Simulation summary

* Ba2GeSe4 (Ama2): r²SCAN+rVV10 50 K vibrational entropy 56.7 J/(mol K), 100 K vibrational entropy 131.6 J/(mol K), 200 K vibrational entropy 234.5 J/(mol K), 298 K vibrational entropy 299.6 J/(mol K), 600 K vibrational entropy 419.3 J/(mol K), 1000 K vibrational entropy 508.2 J/(mol K)
* Y$_6$PdS$_4$ (yttrium palladium sulfide) (No. 63): r²SCAN ΔE$_{hull}$ 0.0 meV per atom, cohesive energy per atom 5.54 eV atom⁻¹, DOS at the Fermi level 0.47 per eV per atom, unrenormalised electronic heat capacity coefficient 12.1 mJ/(mol K²), mass density 5.07 g cm⁻³
* CaIn12Sn6 (R-3): r²SCAN cohesive energy per atom 2.67 eV atom⁻¹, DOS at the Fermi level 0.45 per eV per atom, unrenormalised electronic heat capacity coefficient 20.3 mJ/(mol K²), mass density 6.62 g cm⁻³, formation energy E$_f$ calculated with spin–orbit coupling (SOC) -0.015 eV atom⁻¹
* ε-cobalt monosilicide (CoSi): PET-OMAD-S (machine-learned potential) lowest zone-center optical phonon frequency (negative if imaginary) 186.3 cm-1, direction-averaged CLTE at 300 K 8.796 ×10⁻⁶ K⁻¹, macroscopic Grüneisen parameter at 300 K 1.790, constant-pressure heat capacity at 300 K 43.00 J/(mol K), entropy at 298.15 K 41.18 J/(mol K); vs measured: linear thermal expansion coefficient 11.1 10⁻⁶/K (293 to 1073 K), heat capacity 44.335 J/(mol K) (298.15 K), standard entropy 42.7 J/(mol K) (298 K)
* YNiGe (yttrium nickel germanide) (No. 194), constrained to the LaNiGe lattice: PBEsol+DMFT Sommerfeld coefficient 9.078 mJ/(mol K²)
* Ca$_2$ISb (No. 166): PET-OMAD-S (machine-learned potential) entropy at 298.15 K 177.64 J/(mol K)
* K$_3$Pu$_2$ZrS$_6$ (potassium plutonium zirconium sulfide) (No. 12): r²SCAN+rVV10 ΔE$_{hull}$ 9 meV per atom, cohesive energy per atom 4.78 eV atom⁻¹, DOS at the Fermi level 0.39 per eV per atom, unrenormalised electronic heat capacity coefficient 10.9 mJ/(mol K²), mass density 4.85 g cm⁻³, formation energy E$_f$ calculated with spin–orbit coupling (SOC) -1.885 eV atom⁻¹
* Ni$_7$Cu$_2$ intermetallic (No. 189): PBEsol+DMFT Sommerfeld coefficient 171.45 mJ/(mol K²)
* Cd2SeS (P3m1): r²SCAN+rVV10 heat capacity at 50 K and constant volume 39.6 J/(mol K), heat capacity at 100 K and constant volume 67.6 J/(mol K), heat capacity at 200 K and constant volume 88.8 J/(mol K), heat capacity at 298 K and constant volume 94.4 J/(mol K), heat capacity at 600 K and constant volume 98.4 J/(mol K), heat capacity at 1000 K and constant volume 99.2 J/(mol K)
* Rh$_3$In intermetallic (No. 139): PBEsol+DMFT Sommerfeld coefficient 9.948 mJ/(mol K²)
* Sr$_2$Pt$_4$Zn$_3$Ga intermetallic (No. 115): r²SCAN ΔE$_{hull}$ 11 meV per atom, cohesive energy per atom 4.16 eV atom⁻¹, DOS at the Fermi level 0.38 per eV per atom, unrenormalised electronic heat capacity coefficient 8.9 mJ/(mol K²), mass density 10.42 g cm⁻³, formation energy E$_f$ calculated with spin–orbit coupling (SOC) -0.768 eV atom⁻¹
* ScHf$_2$Rh$_4$Zn intermetallic (No. 166): r²SCAN ΔE$_{hull}$ 20 meV per atom, cohesive energy per atom 5.93 eV atom⁻¹, DOS at the Fermi level 0.59 per eV per atom, unrenormalised electronic heat capacity coefficient 11.12 mJ/(mol K²), mass density 11.39 g cm⁻³, formation energy E$_f$ calculated with spin–orbit coupling (SOC) -0.939 eV atom⁻¹
* V$_5$Ru$_2$Rh intermetallic (No. 139): r²SCAN ΔE$_{hull}$ 50 meV per atom, cohesive energy per atom 5.52 eV atom⁻¹, DOS at the Fermi level 0.97 per eV per atom, unrenormalised electronic heat capacity coefficient 18.24 mJ/(mol K²), mass density 8.65 g cm⁻³
* Ti$_2$CuAu intermetallic (No. 123): r²SCAN ΔE$_{hull}$ 50 meV per atom, cohesive energy per atom 4.45 eV atom⁻¹, DOS at the Fermi level 0.73 per eV per atom, unrenormalised electronic heat capacity coefficient 6.88 mJ/(mol K²), mass density 9.54 g cm⁻³, formation energy E$_f$ calculated with spin–orbit coupling (SOC) -0.303 eV atom⁻¹
* Zn$_2$Al intermetallic (No. 164): r²SCAN ΔE$_{hull}$ 23 meV per atom, cohesive energy per atom 2.16 eV atom⁻¹, DOS at the Fermi level 0.24 per eV per atom, unrenormalised electronic heat capacity coefficient 1.68 mJ/(mol K²), mass density 5.85 g cm⁻³
* Ba$_2$AgAu$_2$ intermetallic (No. 71): r²SCAN ΔE$_{hull}$ 53 meV per atom, cohesive energy per atom 3.37 eV atom⁻¹, DOS at the Fermi level 0.53 per eV per atom, unrenormalised electronic heat capacity coefficient 6.25 mJ/(mol K²), mass density 8.63 g cm⁻³, formation energy E$_f$ calculated with spin–orbit coupling (SOC) -0.600 eV atom⁻¹
* Zr$_2$FeIn intermetallic (No. 123): PBEsol+DMFT Sommerfeld coefficient 18.852 mJ/(mol K²)
* LiPu$_4$O$_{12}$ (lithium plutonium oxide) (No. 12): r²SCAN ΔE$_{hull}$ 102 meV per atom, cohesive energy per atom 5.50 eV atom⁻¹, DOS at the Fermi level 0.09 per eV per atom, unrenormalised electronic heat capacity coefficient 3.7 mJ/(mol K²), mass density 7.50 g cm⁻³, formation energy E$_f$ calculated with spin–orbit coupling (SOC) -2.726 eV atom⁻¹
* amorphous Si51Y25La18Zr6 oxide: r²SCAN+rVV10 (remark: a learned potential made the glass) S$_{vib}$ at T = 300 K 2.19 k_B per atom, ZPVE 82.8 meV per atom
* aluminum diboride (AlB2) (No. 191): r²SCAN, quasi-harmonic to first order, at constant pressure, with the electrons' part, if any r2SCAN-calculated heat capacity Cp at 300 K 48.9 J/(mol K); vs measured: heat capacity 43.64 J/(mol K) (298.15 K)
* SrPd$_3$In$_3$ intermetallic (No. 176): r²SCAN ΔE$_{hull}$ 115 meV per atom, cohesive energy per atom 3.60 eV atom⁻¹, DOS at the Fermi level 0.26 per eV per atom, unrenormalised electronic heat capacity coefficient 4.34 mJ/(mol K²), mass density 7.74 g cm⁻³
* CrRu$_2$ intermetallic (No. 194): PBEsol+DMFT Sommerfeld coefficient 5.283 mJ/(mol K²)
* VSiSe (P4/nmm), on the lattice of NbSiSe: PBEsol+DMFT Sommerfeld coefficient 5.061 mJ/(mol K²)
* BaCa2Pt (Cmcm): r²SCAN ΔE$_{hull}$ 50 meV per atom, cohesive energy per atom 3.55 eV atom⁻¹, DOS at the Fermi level 0.51 per eV per atom, unrenormalised electronic heat capacity coefficient 4.84 mJ/(mol K²), mass density 4.84 g cm⁻³, formation energy E$_f$ calculated with spin–orbit coupling (SOC) -0.558 eV atom⁻¹
* Fe$_2$NiAl intermetallic (No. 71): r²SCAN ΔE$_{hull}$ 75 meV per atom, cohesive energy per atom 4.66 eV atom⁻¹, DOS at the Fermi level 0.52 per eV per atom, unrenormalised electronic heat capacity coefficient 4.92 mJ/(mol K²), mass density 6.92 g cm⁻³
* RhIrPt$_2$ intermetallic (No. 99): r²SCAN ΔE$_{hull}$ 15 meV per atom, cohesive energy per atom 5.99 eV atom⁻¹, DOS at the Fermi level 1.17 per eV per atom, unrenormalised electronic heat capacity coefficient 11.08 mJ/(mol K²), mass density 19.44 g cm⁻³, formation energy E$_f$ calculated with spin–orbit coupling (SOC) -0.012 eV atom⁻¹
* TaNbW6 (P4/mmm): PBEsol+DMFT Sommerfeld coefficient 7.480 mJ/(mol K²)
* Sr$_5$Al$_5$Ge (strontium aluminum germanide) (No. 187): r²SCAN ΔE$_{hull}$ 28 meV per atom, cohesive energy per atom 3.16 eV atom⁻¹, DOS at the Fermi level 0.37 per eV per atom, unrenormalised electronic heat capacity coefficient 9.7 mJ/(mol K²), mass density 3.48 g cm⁻³
* Ba$_5$I$_4$Si (No. 87): r²SCAN, harmonic first phonon band gap edge ratio from r2SCAN (upper/lower, 1 when there is no gap) 1.23, r2SCAN ZPE 15.4 meV per atom, vibrational entropy S$_{vib}$ at 298 K (r2SCAN) 511 J/(mol K)
* Y$_3$Ag$_2$Si$_4$ (yttrium silver silicide) (No. 12): r²SCAN ΔE$_{hull}$ 4 meV per atom, cohesive energy per atom 4.74 eV atom⁻¹, DOS at the Fermi level 0.34 per eV per atom, unrenormalised electronic heat capacity coefficient 7.29 mJ/(mol K²), mass density 5.44 g cm⁻³
* amorphous C56H44 at 2.476 g/cm³: r²SCAN+rVV10 (remark: a learned potential made the glass; the glass is under strong stress) S$_{vib}$ at T = 300 K 0.370 k_B per atom, ZPVE 249 meV per atom
* amorphous Ni65Ti35: r²SCAN (remark: a learned potential made the glass; some cells are partly ordered) S$_{vib}$ at T = 300 K 3.66 k_B per atom, ZPVE 35.5 meV per atom